r²SCAN predicts that ordered Mg<sub>0.5</sub>Zn<sub>1.5</sub>Ni in P6/mmm, No. 191 (with the lattice vectors of MgPd<sub>2</sub>Zn<sub>3</sub>) has a lowest optical phonon at the zone centre (negative if imaginary) of 68.63 cm⁻¹.
HSE06 predicts that CsKAuAs in Ama2 (on the lattice of RbKAuAs) has a lowest optical phonon at the zone centre (negative if imaginary) of 43.32 cm⁻¹.
PET-MAD-S 1.6+D3(BJ) (machine-learned potential) gives Al<sub>2</sub>BaO<sub>4</sub> in P6<sub>3</sub>22, No. 182 (+0.75% uniaxial strain parallel to [1-100]) a lowest optical phonon at the zone centre (negative if imaginary) of 68.59 cm⁻¹.
In the lab, unstrained SiO2 (amorphous) shows an electronic permittivity of 2.13. In the lab, unstrained SiO2 (amorphous, fused quartz) shows a refractive index of 1.46 (visible). PBEsol gives SiO<sub>2</sub> in I-42d, No. 122 (+1% uniaxial strain parallel to [110]) a lowest optical phonon at the zone centre (negative if imaginary) of 124.6 cm⁻¹, a mean electronic relative permittivity of 2.226 and a long-wavelength refractive index (mean over directions) of 1.492.